| crystal | space group | case | theory | remark | result |
|---|---|---|---|---|---|
| MnSrO2Cl | No. 63 | - | r2SCAN+SOC | - | magnetic anisotropy constant K 0.99 MJ/m³; magnetocrystalline anisotropy energy 0.57 meV per magnetic atom |
| Ba2Sr2Ti2Nb4O13 | Fmm2 | - | DFT (r2SCAN) | - | bulk elastic modulus 142 GPa |
| K4CrO10N2 | No. 14 | - | DFT (r2SCAN) | - | theoretical E_gap 3.40 eV |
| Ca2SrBaSb2O | No. 107 | - | r2SCAN+rVV10 shifted to the HSE06 gap | - | refractive index in the long-wavelength limit 2.77; electronic dielectric constant 7.69; refractive index at 589 nm 3.12; zero-frequency electronic birefringence Δn(0) 0.132; Δn(589 nm) 0.005; lowest photon energy with direct absorption coefficient α_dir ≥ 1 μm⁻¹ 1.22 eV |
| Nb2TaV2C5 | No. 12 | neutral missing vanadium atom (Va(V)), 30-atom simulation cell, with respect to the elemental phases | PET-OMAD-S (machine-learned potential) | - | formation energy 4.45 eV |
| IrCaNaH6 | No. 216 | - | DFT (r2SCAN) | - | V/N 10.3 A^3/atom |
| C10H7Br3N2O | No. 2 | - | r2SCAN+rVV10 | - | second-order elastic constant C44 6.7 GPa; second-order elastic constant C55 8.0 GPa; second-order elastic constant C66 3.7 GPa; second-order elastic constant C14 1.7 GPa; second-order elastic constant C15 2.3 GPa; second-order elastic constant C16 0.5 GPa |
| Mn4Cr3V | No. 47 | - | DFT (r2SCAN) | - | DOS at the Fermi level 0.44 per eV per atom |
| Fe2Pd3Pt | Cmmm | - | DFT (r2SCAN) | - | V/N 14.2 A^3/atom |
| Sn3La2 | No. 2 | - | DFT (r2SCAN) | - | average volume of lanthanum atoms by Bader partitioning 25.3 Å^3; average volume of tin atoms by Bader partitioning 33.6 Å^3 |
| PtTl2S2 | No. 55 | - | r2SCAN shifted to the HSE06 gap | - | theoretical E_onset − E_g 0.87 eV; lowest photon energy with direct absorption coefficient α_dir ≥ 10 μm⁻¹ 1.80 eV; direct absorption coefficient at 589 nm 28 per μm; ideal solar cell efficiency for a 0.5 μm thick absorber with direct absorption only 6.3 % |
| hexagonal GaInO3 | No. 194 | native Ga interstitial (Ga(i)) | DD-RSH-CAM | - | (+3/+1) level relative to the valence band maximum 3.86 eV; (+3/+1) level's depth below the conduction band minimum 0.63 eV |
| a-SiO2/NiPb interface | - | - | r2SCAN with HSE06 band edges | a learned potential made the glass; doubtful | Φ_Bp 5.249 eV |
| La4Ti3O12(0001) (R-3) covered by InGaO3(0001) (P63/mmc) | - | - | r2SCAN+rVV10 with HSE06 band edges | - | valence band offset (film relative to the substrate) -3.27 eV; conduction band offset (film relative to the substrate) -4.46 eV |
| MgIrZnSi | P63mc | - | DFT (r2SCAN) | - | unscreened intraband plasma energy 5.43 eV; minimum principal-axis bare plasma energy ħω_p,min 1.76 eV; energy of the lowest plasmon mode 18.03 eV; opaque-surface solar absorptance α_sol 49 %; width of the hyperbolic frequency range 0.61 eV |
| NiP2 | Pnnm | - | DFT (r2SCAN) | - | bulk elastic modulus 153 GPa |
| LiCdWF8 | I-4 | - | r2SCAN+U | - | formation energy per atom -2.79 eV per atom |
| Rh3Hf2Y | No. 123 | - | SCAN | - | D(E) averaged from about 0.2 eV below to about 0.2 eV above E_F 0.685 states/eV per atom |
| La2PtZn | Amm2 | - | DFT (r2SCAN) | - | interband part of Im ε(ω) at a photon energy of 0.5 eV 101; interband part of Im ε(ω) at a photon energy of 0.75 eV 65; interband part of Im ε(ω) at a photon energy of 1 eV 40; interband part of Im ε(ω) at a photon energy of 1.25 eV 26; interband part of Im ε(ω) at a photon energy of 1.5 eV 20; interband part of Im ε(ω) at a photon energy of 2 eV 11 |
| Ba2Sc2B4O11 | No. 15 | electrons in the conduction band | HSE06+SOC | - | maximum PF/τ at 300 K 9.3 ×10¹⁰ W/(m K² s); maximum PF/τ at 600 K 14 ×10¹⁰ W/(m K² s); maximum PF/τ at 900 K 18 ×10¹⁰ W/(m K² s) |
| Rh2NiK2O6 | No. 12 | - | r2SCAN+U | - | convex hull distance ΔE_hull 14 meV/atom; theoretical density 4.99 g/cm^3 |
| B6O | R-3m | (0001) surface, ending in 3 B over 3 B, from the bulk band edges | hybrid DFT (HSE06) | - | surface electron affinity (EA) 5.00 eV |
| Ag8Cu | No. 162 | - | DFT (r2SCAN) | - | unscreened intraband plasma energy 8.75 eV; minimum principal-axis bare plasma energy ħω_p,min 8.46 eV; −ε′/ε″ (633 nm) 14; opaque-surface solar absorptance α_sol 10 %; visible light transmittance of a 10 nm film 60 %; width of the hyperbolic frequency range 0.00 eV |
| Ca2LaNbO6 | Pc | - | hybrid DFT (HSE06) | - | theoretical minimum vertical gap between the valence and conduction bands 5.29 eV; theoretical SOC-corrected band gap 5.09 eV |